* Gd$_2$GePo (R$\bar{3}$m): r2SCAN+rVV10 volume 29 Å³ per atom
* A15 Zr3Sn (Pm-3n), 119Sn Mössbauer spectrum: r2SCAN meta-GGA isomer shift against CaSnO3 or SnO2 (Sn) 1.51 mm/s, quadrupole splitting (Sn) 0.00 mm/s